Calculated properties

## ZnP<sub>2</sub> (I4<sub>1</sub>22, #98)
PET-OMAD-S (machine-learned potential) results
cell volume V (Z = 4): 215.7 Å³
volume per atom: 17.98 Å³

## Sc<sub>3</sub>Ni<sub>2</sub>Zn<sub>3</sub> (P-62m, #189)
DFT-r2SCAN results
conventional cell volume: 131.7 Å³
number of formula units Z: 1

## SiV<sub>2</sub>MoO<sub>10</sub> (P-4, #81)
PBE+D3(BJ) results
cell volume: 175.4 Å³
number of atoms in the cell: 14
volume per atom: 12.53 Å³

## Al<sub>3</sub>AsBi<sub>2</sub> (P3m1, #156)
PBEsol+D3(BJ) results
unit cell volume: 166.9 Å³
number of formula units Z: 1

## Th<sub>2</sub>N<sub>2</sub>ClF (R3m, #160)
DFT-r2SCAN results
cell volume V (hexagonal axes, 18 atoms): 340.9 Å³

## Sn2S3Se (Pmc21)
MACE-MPA-0+D3(BJ) (machine-learned potential) results
unit cell volume: 275.4 Å³
number of formula units Z: 2
volume per atom: 22.95 Å³

## C6H6AgNO4 (P21/c)
r2SCAN+rVV10 results
unit cell volume: 679.0 Å³
number of formula units Z: 4

## HfZrTi<sub>2</sub>Ge<sub>2</sub>Si<sub>6</sub> (C2, #5)
DFT-PBE results
unit cell volume: 380.3 Å³
number of atoms in the cell: 24

## Heusler MgNi2In (Fm-3m)
TPSS results
volume of the conventional unit cell (16 atoms): 230.3 Å³

## BiSbV<sub>2</sub>O<sub>8</sub> (I-4, #82)
r2SCAN+rVV10 results
cell volume V: 293.5 Å³
number of atoms in the cell: 24

## TaN (P-62m)
MACE-MPA-0 (machine-learned potential) results
cell volume: 66.98 Å³
number of formula units Z: 3

## PbSrBiSbO<sub>6</sub> (F-43m, #216)
MACE-MPA-0 (machine-learned potential) results
conventional cell volume: 633.7 Å³
number of atoms in the cell: 40

## Sr<sub>2</sub>NiCuP<sub>2</sub> (P-6m2, #187)
DFT-PBEsol results
cell volume: 118.1 Å³
number of formula units Z: 1

## Ta (Fm-3m)
MACE-MPA-0 (machine-learned potential) results
unit cell volume (4 atoms): 74.45 Å³

## MgAl2Se4 (I-4)
DFT-PBEsol results
unit-cell volume: 349.7 Å³
number of atoms in the cell: 14
volume per atom: 24.98 Å³

## C15 LaPt<sub>2</sub> (Fd-3m, #227)
DFT-PBEsol results
conventional cell volume: 464.6 Å³
number of formula units Z: 8
volume per atom: 19.36 Å³

## Ga<sub>4</sub>P<sub>3</sub>Sb (I-42m, #121)
GFN1-xTB (tight binding) results
cell volume (16 atoms): 381.4 Å³

## Ta<sub>3</sub>Pd (Cmmm, #65)
MS-B86bl results
volume of the unit cell: 135.1 Å³
number of atoms in the cell: 8

## double perovskite Ba<sub>2</sub>CaOsO<sub>6</sub>
PET-OMat-S (machine-learned potential) results
unit cell volume: 604.8 Å³
number of formula units Z: 4

## CaIrB (Cmce, #64)
DFT-r2SCAN results
unit cell volume (24 atoms): 431.0 Å³

## CoB<sub>2</sub> (P6/mmm, #191)
DFT-r2SCAN results
volume of the conventional unit cell: 22.26 Å³
number of atoms in the cell: 3
volume per atom: 7.420 Å³

## Fe<sub>3</sub>Pt<sub>2</sub>Mn<sub>3</sub> (P-4m2, #115)
PET-OMat-S (machine-learned potential) results
remark: not the ground state
unit cell volume (Z = 1): 103.5 Å³
volume per atom: 12.94 Å³

## Au<sub>4</sub>N<sub>3</sub>F<sub>3</sub> (C2, #5)
DFT-PBE results
unit cell volume (Z = 2): 309.6 Å³

## WP (I4<sub>1</sub>md, #109)
DFT-r2SCAN results
unit cell volume (Z = 4): 115.9 Å³

## PbSnC<sub>4</sub>N<sub>2</sub>H<sub>16</sub>I<sub>6</sub> (P1, #1)
optB86b-vdW results
unit cell volume (Z = 1): 523.5 Å³

## LiNbO3-type ZnSnO<sub>3</sub>
TPSS results
unit cell volume (hexagonal axes, Z = 6): 344.1 Å³

## Fe<sub>3</sub>Ge (Pm-3n, #223)
DFT-HSE06 results
unit cell volume (8 atoms): 102.1 Å³
volume per atom: 12.76 Å³

## UMoO5 (Pcca)
r2SCAN+U results
cell volume: 390.9 Å³
number of formula units Z: 4

## La<sub>2</sub>CdO<sub>2</sub>Se<sub>2</sub> (P4<sub>2</sub>/nmc, #137)
DFT-r2SCAN results
unit cell volume (Z = 2): 311.9 Å³

## rock-salt HfC
rev-vdW-DF2 results
volume of the unit cell: 99.18 Å³
number of atoms in the cell: 8

## Rb<sub>2</sub>CrF<sub>4</sub> (I4/mmm, #139)
DFT-r2SCAN results
cell volume: 246.8 Å³
number of atoms in the cell: 14

## CdZrO<sub>3</sub> (R3c, #161)
DFT-r2SCAN results
unit cell volume (hexagonal axes, 30 atoms): 389.7 Å³